Pt<sub>3</sub>Zn<sub>3</sub>Ge<sub>2</sub> in R3m, no. 160 / PET-OMAD-S (machine-learned potential) / conventional cell volume (hexagonal axes, Z = 3): 390.7 Å³
Li<sub>2</sub>PdBr<sub>4</sub> in P4/mmm, no. 123 / DFT-PBEsol / conventional cell volume (Z = 1): 174.1 Å³
Sn<sub>2</sub>Si<sub>3</sub>C<sub>4</sub>Ge in P3m1, no. 156 / PET-OMat-S (machine-learned potential) / conventional cell volume: 147.3 Å³ / number of formula units Z: 1 / volume per atom: 14.73 Å³
Au<sub>2</sub>Zn<sub>3</sub> in Fdd2, no. 43 / DFT-r2SCAN / conventional cell volume (Z = 8): 615.0 Å³ / volume per atom: 15.37 Å³
Cs<sub>2</sub>PdNiH<sub>6</sub> in P-3m1, no. 164 / PET-OMat-S (machine-learned potential) / conventional cell volume: 172.2 Å³ / number of atoms in the cell: 10
Ca<sub>3</sub>BeN<sub>2</sub>O in P4/mmm, no. 123 / MS1 / conventional cell volume: 101.9 Å³ / number of atoms in the cell: 7
WC in P63/mmc / DFT-r2SCAN / conventional cell volume: 41.96 Å³ / number of atoms in the cell: 4
Rb<sub>6</sub>Cl<sub>2</sub>I<sub>3</sub>Br in C2, no. 5 / DFT-PBEsol / conventional cell volume (Z = 2): 1020 Å³
LiMgVF<sub>7</sub> in C2, no. 5 / r²SCAN+U / conventional cell volume (Z = 4): 438.8 Å³
Ti<sub>4</sub>WRh<sub>3</sub> in P4/mmm, no. 123 / PET-MAD-S 1.6 (machine-learned potential) / conventional cell volume: 120.6 Å³ / number of atoms in the cell: 8
NbAg in P4/mmm, no. 123 / MACE-MPA-0 (machine-learned potential) / conventional cell volume: 35.47 Å³ / number of atoms in the cell: 2
α-Sn / DFT-r2SCAN / conventional cell volume (8 atoms): 283.4 Å³
In<sub>4</sub>NP<sub>2</sub>Sb in P3m1, no. 156 / MS-PBEl / conventional cell volume (8 atoms): 203.8 Å³
Mn<sub>2</sub>GaB<sub>6</sub> in R-3m, no. 166 / DFT-r2SCAN / conventional cell volume (hexagonal axes): 236.9 Å³ / number of formula units Z: 3
NaCoAs in P4/nmm, no. 129 / DFT-r2SCAN / conventional cell volume (Z = 2): 104.6 Å³
AuO in I4<sub>1</sub>/a, no. 88 / DFT-r2SCAN / conventional cell volume: 456.8 Å³ / number of atoms in the cell: 32
Ti<sub>2</sub>Ir in I4/mmm, no. 139 / DFT-r2SCAN / conventional cell volume (6 atoms): 91.44 Å³ / volume per atom: 15.24 Å³
stannite Cu<sub>2</sub>ZnGeSe<sub>4</sub> / BEEF-vdW / conventional cell volume (Z = 2): 371.7 Å³
Cs<sub>4</sub>BiTaF<sub>12</sub> in P-3m1, no. 164 / DFT-PBE / conventional cell volume: 433.2 Å³ / number of atoms in the cell: 18 / volume per atom: 24.07 Å³
LaNiIrSn<sub>2</sub> in P4/nmm, no. 129 / DFT-r2SCAN / conventional cell volume (10 atoms): 208.3 Å³ / volume per atom: 20.83 Å³
InGe<sub>3</sub>N<sub>5</sub> in Cc, no. 9 / DFT-r2SCAN / conventional cell volume: 473.4 Å³ / number of formula units Z: 4
MgCd<sub>2</sub>WN<sub>4</sub> in I-42m, no. 121 / DFT-r2SCAN / conventional cell volume (16 atoms): 232.5 Å³
KLaHf2O6 in P4/mmm / DFT-PBE / conventional cell volume (Z = 1): 141.9 Å³
W<sub>3</sub>Ru<sub>3</sub>AgAl in Pmm2, no. 25 / PET-MAD-S 1.6 (machine-learned potential) / conventional cell volume (Z = 1): 119.9 Å³ / volume per atom: 14.99 Å³